First-principles data

## trigonal Cs3La(AsO4)2 (P-3m1, trigonal)
r²SCAN results
electrons per atom (filled shells, Cs 5p): 5.9
band centre from the valence band top (filled shells, Cs 5p): -6.44 eV
electrons per atom (filled shells, La 5d): 1.2
band centre from the valence band top (filled shells, La 5d): -2.88 eV
electrons per atom (filled shells, La 4f): 0.2
band centre from the valence band top (filled shells, La 4f): -1.77 eV

## tetragonal GdFe4Al8 (I4/mmm, tetragonal), (110) face, outermost layer GdFe2, subsurface 2 Al
r²SCAN results
work function: 3.46 eV

## tetragonal Sc2FeCuCo4C2 (I4/mmm, tetragonal), under an applied pressure of 2 GPa
vdW-DF3-opt1 results
volume: 10.8 Å³ per atom

## cubic GaCr4Te8 (F-43m, cubic)
r2SCAN, Reuss's bound at 300 K results
Reuss bulk modulus at 300 K by r2SCAN: 37.1 GPa

## tetragonal Ca3Fe2O5Br2 (I4/mmm, tetragonal)
r2SCAN+U+rVV10 results
energy above hull: 8 meV/atom
density: 4.19 g/cm³

## monoclinic MnN4H8Cl2 (bis(hydrazine)manganese(II) chloride) (C2/m, monoclinic)
HSE results
calculated band gap: 4.96 eV

## tetragonal Ba2SrIn2 (P4/mbm, tetragonal)
r²SCAN results
electrons per atom (filled shells, Ba 5p): 6.0
band centre from the Fermi level (filled shells, Ba 5p): -14.18 eV
electrons per atom (filled shells, In 5s): 1.6
band centre from the Fermi level (filled shells, In 5s): -5.01 eV
electrons per atom (filled shells, In 5p): 2.9
band centre from the Fermi level (filled shells, In 5p): -1.01 eV

## Ba2Rh3IrO12 (R3m)
r²SCAN results
magnetisation: 0.17 T
spin polarisation at Fermi level: -54 %

## orthorhombic CaScHf2N4 (Imma, orthorhombic)
r²SCAN results
permittivity at 633 nm (ε1): 1.2
permittivity at 633 nm (ε2): 0.57

## half-Heusler VRuSb, positive charge carriers (holes)
r2SCAN + spin-orbit coupling results
remark: The undoped crystal's own electrons and holes change the coefficient by 10 μV/K or more up to 10¹⁹ per cm³ at 600 K and up to 10²⁰ at 900 K, and the second set's often at heavier doping and lower temperature too. Those values, of which some even have their sign reversed, hang on the gap, and on giving electrons and holes the same relaxation time. HSE06 gives these bands a gap of 1.05 eV
Seebeck coefficient at 600 K (doping 1e+18 per cm³): 23 μV/K
Seebeck coefficient at 600 K (doping 1e+19 per cm³): 405 μV/K
Seebeck coefficient at 600 K (doping 1e+20 per cm³): 346 μV/K
Seebeck coefficient at 600 K (doping 1e+21 per cm³): 172 μV/K

## monoclinic Y3IrC4 (C2/m, monoclinic), 193Ir nuclear gamma resonance (NGR) spectrum
r²SCAN results
isomer shift against Ir metal (Ir): 1.80 mm/s

## BaIr2Ga9 (P6/mmm)
r²SCAN results
formation energy: -0.47 eV per atom

## orthorhombic MgHg3Se3Te (Pmm2, orthorhombic)
PET-OMAD-S (machine-learned potential) results
remark: without LO-TO splitting
highest zone-center phonon frequency: 272 cm⁻¹

## HgSb2Se2Cl2 (C2/m)
r2SCAN+rVV10 shifted to the HSE06 gap results
calculated onset above band gap: 0.12 eV
onset of direct absorption at 10 per μm: 1.77 eV
direct absorption at 589 nm: 20 per μm
efficiency of an ideal solar cell 0.5 μm thick by direct absorption: 28.6 %

## monoclinic BaCoTaO5 (C2/c, monoclinic)
r2SCAN+U results
net magnetic moment: 0.00 μB per atom

## rhombohedral Ti (titanium) (R-3m, rhombohedral), uniaxial strain ε = -1.6% along [1-100]
r²SCAN results
lattice constant c: 21.13 Å
density: 4.607 g/cm³
mean distance to the nearest neighbour: 2.869 Å
shortest distance from Ti to its first shell of neighbours: 2.869 Å
longest distance from Ti to its first shell of neighbours: 2.947 Å
mean transverse strain: 0.483 %
expt.: unstrained Ti (α, hcp, P63/mmc): density = 4.507 g/cm³